At the DFT-r2SCAN level, Cs3AlO3 (space group P21/c) shows a m* of holes at 4° from the c-axis of 5.3 m_0 and an effective hole mass along a direction tilted 4° from the normal to the b–c plane of 35 m_0.
According to DFT-r2SCAN, ordered GeTe0.5Se0.5 (space group No. 166) has a hole effective mass in the ab plane of 0.039 m_0 and an effective hole mass along the crystallographic c axis of 0.030 m_0.